Calculations on Sr₂Si (strontium silicide) [Pnma] with PBEsol yield a unit cell volume of 385.0 Å³ and a number of atoms in the cell of 12.

Calculations on intermetallic NiFe [R3̄m] with PBE yield a unit cell volume (hexagonal axes) of 67.98 Å³, a number of atoms in the cell of 6 and a volume per atom of 11.33 Å³.

With r²SCAN, we obtain for KFeCoAs₂ (potassium iron cobalt arsenide) [P2₁/m] a cell volume V (Z = 2) of 201.0 Å³.

With rigid-ion Morse (force field), we obtain for cubic MgSiO₃ perovskite a volume of the unit cell of 45.60 Å³ and a number of atoms in the cell of 5.